With HSE06 + spin-orbit coupling, we obtain for an In0.375Al0.625P/gallium arsenide heterostructure, (001) orientation, at the in-plane lattice constant of GaAs an electron barrier from the first layer into the second of -0.037 eV, a hole barrier from the first layer into the second of -0.800 eV, a computed first layer's gap of 2.141 eV and a computed second layer's gap of 1.304 eV. Calculations on Cs3BaPb2Br9 in P-3m1 with r2SCAN+rVV10 yield an electrons per atom (filled shells, Cs 5p) of 6.0, a band centre from the valence band top (filled shells, Cs 5p) of -7.76 eV, an electrons per atom (filled shells, Ba 5p) of 6.0, a band centre from the valence band top (filled shells, Ba 5p) of -11.82 eV, an electrons per atom (filled shells, Pb 6s) of 2.0 and a band centre from the valence band top (filled shells, Pb 6s) of -6.43 eV. With r2SCAN, we obtain for monoclinic Mg3CaGe2 in C2/m, no. 12 an electrons outside the atoms per formula unit of 0.14. With r2SCAN, we obtain for monoclinic CuYBaO3 in C2/c, no. 15 a net magnetic moment of 0.00 μB per atom. Calculations on PbAmF7 in P21 with r2SCAN yield an electron mass (along b) of 0.86 m_e, an electron mass (at 8° from [10−1]) of 1.0 m_e and an electron mass (at 9° from [101]) of 1.1 m_e. With r2SCAN, we obtain for the (10-11) surface of trigonal Al8YLa3 in P3m1, no. 156 (outermost layer a half-occupied layer of La, subsurface 2 Al, Al, 2 Al, La and YAl) a work function of 3.60 eV. With r2SCAN, we obtain for orthorhombic Al4Ga2Ba in Cmmm, no. 65 a states at the Fermi level per eV per atom of its element (Ba 5d) of 0.38, a states at the Fermi level per eV per atom of its element (Ga 4s) of 0.047, a states at the Fermi level per eV per atom of its element (Ga 4p) of 0.22 and a states at the Fermi level per eV per atom of its element (Al 3p) of 0.20. Calculations on orthorhombic NiMgAs in Pnma, no. 62 with r2SCAN yield a mean Bader basin volume (Mg) of 5.8 Å³, a mean Bader basin volume (Ni) of 14.9 Å³ and a mean Bader basin volume (As) of 24.2 Å³. With r2SCAN with HSE06 band edges, we obtain for Sr vacancy in Sr2ScGaO5 in Ima2 (remark: further charges may be stable) an emission width at 300 K (electron capture at charge -1) of 0.69 eV. With r2SCAN, we obtain for tetragonal AlPt9Ti2 in P4/mmm, no. 123 an electrons per atom (filled shells, Ti 3d) of 2.7, a band centre from the Fermi level (filled shells, Ti 3d) of -3.26 eV, an electrons per atom (filled shells, Pt 5d) of 8.9, a band centre from the Fermi level (filled shells, Pt 5d) of -3.88 eV, an electrons per atom (filled shells, Al 3p) of 2.1 and a band centre from the Fermi level (filled shells, Al 3p) of -5.13 eV. With LDA+SOC, we obtain for trigonal W3NbS7Se in P3m1, no. 156 (at 4 GPa) a density of states within about 0.4 eV of the Fermi level of 0.223 states/eV per atom. Calculations on monoclinic C12H10CuN2O6 in Cc, no. 9 with r2SCAN+rVV10 yield a gap slope with pressure of 13.6 meV/GPa, a computed gap slope with log volume of -0.27 eV, a computed least direct gap slope with log volume of -0.32 eV and a hydrostatic bulk modulus of 20.1 GPa. With r2SCAN+U+rVV10, we obtain for RbPbVBr6 in C2 a magnetisation of 0.072 T. Calculations on orthorhombic VAs in Cmcm, no. 63 with r2SCAN yield an elastic constant (C11) of 174 GPa, an elastic constant (C12) of 51.8 GPa, an elastic constant (C13) of 90.3 GPa, an elastic constant (C22) of 141 GPa, an elastic constant (C23) of 90.4 GPa and an elastic constant (C33) of 248 GPa. Calculations on orthorhombic AlGa3PAs3 in Pmm2, no. 25 (+3% uniaxial strain along [100]) with PBEsol yield an energy relative to the unstrained cell of 6.691 meV/atom and a uniaxial stress, positive in tension of 3.260 GPa. Calculations on orthorhombic AlFeB in Pmma, no. 51 with r2SCAN yield a formation energy of -0.14 eV per atom.